## AlLa2O6Ru in R-3
PBEsol results
remark: other calculations of this phase find no net moment
net moment m per formula unit: 1.00 Bohr magnetons

## InVI3 in Pnma
r2SCAN+U+rVV10 results
net moment m per formula unit: 3.0 Bohr magnetons

## CsAgH2 in I-42d
r2SCAN results
net moment m per formula unit: 0.00 Bohr magnetons

## CsCu2LaSe4 in Pc
r2SCAN+rVV10 results
net moment m per formula unit: 0.00 Bohr magnetons

## FePt3 in I4/mmm
OFR2 results
net moment m per formula unit: 3.93 Bohr magnetons

## GaGd3O6 in Cmc21
r2SCAN results
net moment m per formula unit: 0.00 Bohr magnetons

## N6Ta3Ti in Cmm2
r2SCAN results
net moment m per formula unit: 0.00 Bohr magnetons

## Ni3AlO6 in R3
r2SCAN+U results
net moment m per formula unit: 3.0 Bohr magnetons

## Fe4Pd15Sb in P4/mmm
r2SCAN results
net moment m per formula unit: 0.00 Bohr magnetons

## Cl7I in P1
rVV10 results
net moment m per formula unit: 0.00 Bohr magnetons

## C22Cs2Hg3 in P-1
r2SCAN results
net moment m per formula unit: 0.00 Bohr magnetons

## Sc3CoC4H in Immm
PBE results
net moment m per formula unit: 0.00 Bohr magnetons

## MnTe4Zn3 in P-42m
LDA results
net moment m per formula unit: 0.00 Bohr magnetons

## AgP3S6 in P2/c
r2SCAN results
net moment m per formula unit: 0.00 Bohr magnetons

## K2AgFeCl6 in P21/c
r2SCAN+U+rVV10 results
net moment m per formula unit: 0.00 Bohr magnetons

## B3TiV in Pmma
r2SCAN results
net moment m per formula unit: 0.00 Bohr magnetons

## B6Co21Cr2 in Fm-3m
r2SCAN results
net moment m per formula unit: 23.67 Bohr magnetons

## tantalum digermanide (TaGe2) in P6222
r2SCAN+rVV10 results
net moment m per formula unit: 0.00 Bohr magnetons

## iron monoxide (FeO) in I-4m2
PBE+U results
net moment m per formula unit: 0.00 Bohr magnetons

## CdMgP4Si2 in I-4
r2SCAN+rVV10 results
net moment m per formula unit: 0.00 Bohr magnetons

## CsLiMnO3 in Cmcm
r2SCAN results
net moment m per formula unit: 0.00 Bohr magnetons

## Fe2Nb4O13 in P-1
r2SCAN+U+rVV10 results
net moment m per formula unit: 0.00 Bohr magnetons

## La2Rb2Te5Zn in P21/m
r2SCAN+rVV10 results
net moment m per formula unit: 0.00 Bohr magnetons

## dicalcium stannide (Ca2Sn) in P-62m
r2SCAN results
net moment m per formula unit: 0.00 Bohr magnetons

## PdNb2Se6 in C2/m
r2SCAN+rVV10 results
net moment m per formula unit: 0.00 Bohr magnetons

## Ca7Ge16MgO40 in P1
HSE06 results
net moment m per formula unit: 0.00 Bohr magnetons

## LaCoSi in P21/c
r2SCAN results
net moment m per formula unit: 0.00 Bohr magnetons

## PaSe3Tl in P63mc
r2SCAN+rVV10 results
net moment m per formula unit: 0.00 Bohr magnetons

## Bi2WO6 in Aea2
HSEsol results
net moment m per formula unit: 0.00 Bohr magnetons

## Li2CoSiO4 in Pmn21
r2SCAN+U results
net moment m per formula unit: 0.00 Bohr magnetons

## NbTi in P21/m
r2SCAN results
net moment m per formula unit: 0.03 Bohr magnetons

## Ag5Se3Tl in P4/nbm
r2SCAN+rVV10 results
net moment m per formula unit: 0.00 Bohr magnetons